1. cubic perovskite potassium cadmium trifluoride: r²SCAN cell volume (5 atoms) 85.10 Å³, volume per atom 17.02 Å³
2. tetragonal Hf2 N3 Ti1 (I4/mmm, no. 139): DFT-LDA cell volume (12 atoms) 127.0 Å³
3. tetragonal Ba2 Pt4 Si3 Ta1 (P-4m2, no. 115): GGA-PBEsol cell volume 195.9 Å³, number of atoms in the cell 10, volume per atom 19.59 Å³
4. cubic Cu1 Pt1 Sb1 (F-43m, no. 216): HSE cell volume (Z = 4) 226.3 Å³